| compound | space group | method | result |
|---|---|---|---|
| Cs2Li2TiTe4 | C222, #21 | r²SCAN+rVV10 | unit cell volume 645.8 Å³; number of atoms in the cell 18 |
| V7Ni | Im-3m | r²SCAN | unit cell volume (16 atoms) 205.6 Å³ |
| SrAuBi | P6_3/mmc, #194 | PET-OMat-S (machine-learned potential) | unit cell volume (6 atoms) 183.4 Å³ |
| NaMnO2 (sodium manganese(III) oxide) | Cmcm, #63 | r²SCAN+U+rVV10 | unit cell volume 171.4 Å³; number of atoms in the cell 16; volume per atom 10.71 Å³ |
| Ba6CuAu | P-31c, #163 | r²SCAN | unit cell volume (16 atoms) 852.0 Å³ |
| ZrIn | Pm-3m, #221 | GGA-PBEsol | unit cell volume (2 atoms) 43.05 Å³; volume per atom 21.53 Å³ |
| RbBaTaO4 | P2_1/m, #11 | HSE | unit cell volume 367.9 Å³; number of formula units Z 2; volume per atom 26.28 Å³ |
| AuCuF6 | R-3, #148 | GGA-PBEsol | unit cell volume (hexagonal axes) 339.1 Å³; number of formula units Z 3; volume per atom 14.13 Å³ |
| Ba2SrCu6Al3 | C2/m, #12 | r²SCAN | unit cell volume 536.2 Å³; number of formula units Z 2; volume per atom 22.34 Å³ |
| Co2Pt5NiSi8 | Cm, #8 | GGA-PBEsol | unit cell volume (Z = 2) 434.7 Å³ |
| ZrTi2N3 | C2/m | GGA-PBEsol | unit cell volume (Z = 4) 245.0 Å³ |
| MgHfPtZn | F-43m, #216 | r²SCAN | unit cell volume 270.0 Å³; number of atoms in the cell 16; volume per atom 16.87 Å³ |
| Ta3WRu | Cmcm, #63 | r²SCAN | unit cell volume 331.6 Å³; number of atoms in the cell 20 |
| LaPdAgSn2 | I-4m2, #119 | r²SCAN | unit cell volume 238.1 Å³; number of formula units Z 2 |
| LaZn2Sb | P4/mmm, #123 | r²SCAN+SOC | unit cell volume (Z = 1) 95.64 Å³; volume per atom 23.91 Å³ |
| CsAuSe | Cmcm, #63 | GGA-PBEsol | unit cell volume (12 atoms) 425.6 Å³ |
| Cd3Zn2Te5 | R3m, #160 | WC | unit cell volume (hexagonal axes) 961.9 Å³; number of formula units Z 3 |
| SrCaNI | R-3m, #166 | AM05 | unit cell volume (hexagonal axes, Z = 6) 584.5 Å³ |
| Lu2HfZrAuTl3 | P4mm, #99 | r²SCAN | unit cell volume (8 atoms) 182.2 Å³ |
| In2Ga3As5 | R3m, #160 | GFN1-xTB (tight binding) | unit cell volume (hexagonal axes, 30 atoms) 745.6 Å³; volume per atom 24.85 Å³ |
| CaPtN | P4/mmm, #123 | r²SCAN | unit cell volume 49.64 Å³; number of formula units Z 1 |
| LiHgPu2O8 | Cmmm | r²SCAN+U | unit cell volume 333.8 Å³; number of formula units Z 2 |
| LiAl(PO4)(OH) | P-1, #2 | revPBE+D3 | unit cell volume (18 atoms) 160.9 Å³; volume per atom 8.940 Å³ |
| Ba2BiTaO6 | P4/mmm, #123 | GGA-PBEsol | unit cell volume 157.5 Å³; number of atoms in the cell 10; volume per atom 15.75 Å³ |